With MGGAC, we obtain for orthorhombic Hf$_{6}$TeSe$_{3}$ (Amm2) (on the lattice of Ti6TeSe3) an average DOS within approximately ±0.2 eV of the Fermi level of 0.294 states/eV per atom.
Calculations on a (110) film of MgIr$_{8}$ intermetallic (about 12 Å thick ({100} on the underlying cubic axes)) with HSE06 yield an average DOS within approximately ±0.2 eV of the Fermi level of 0.758 states/eV per atom.